Computed values

| Crystal | Space group | Functional | Result |
|---|---|---|---|
| orthorhombic lithium nickel phosphate (LiNiPO4) | Imma | harmonic phonons (r²SCAN+U, with PBEsol+U's Born charges) | high-to-low edge ratio of the lowest vibrational band gap in r2SCAN with a Hubbard U correction (1 if no gap exists) 1.34; zero-point energy (r2SCAN+U) 89.0 meV per atom; phonon entropy at 298 K calculated with r²SCAN+U 95.2 J/(mol K); C_V at 298 K (harmonic, r²SCAN+U) 115.5 J/(mol K) |
| orthorhombic Co2Te | Cmcm | PBEsol+DMFT | linear specific heat coefficient γ 27.396 mJ/(mol K²) |
| potarite (PdHg) | - | DFT-r2SCAN | constant-volume heat capacity (Cv, 50 K) 27.6 J/(mol K); constant-volume heat capacity (Cv, 100 K) 42.0 J/(mol K); constant-volume heat capacity (Cv, 200 K) 47.8 J/(mol K); constant-volume heat capacity (Cv, 298 K) 48.8 J/(mol K); constant-volume heat capacity (Cv, 600 K) 49.6 J/(mol K); constant-volume heat capacity (Cv, 1000 K) 49.8 J/(mol K) |
| rhombohedral Sc3In3ZrSe8 | R-3m | r²SCAN+rVV10 | vibrational contribution to the entropy at 50 K 100 J/(mol K); vibrational contribution to the entropy at 100 K 250 J/(mol K); vibrational contribution to the entropy at 200 K 468 J/(mol K); vibrational contribution to the entropy at 298 K 609 J/(mol K); vibrational contribution to the entropy at 600 K 864 J/(mol K); vibrational contribution to the entropy at 1000 K 1054 J/(mol K) |